Simulation summary

* monoclinic IrN2 in P21/c: HSE06 hybrid DFT unit cell dimension a 4.801 Å, unit-cell edge length b 4.872 Å, c lattice constant 4.842 Å, density 13.58 g/cm^3, mean NN distance 1.619 Å, conventional unit-cell parameter β 108.0 °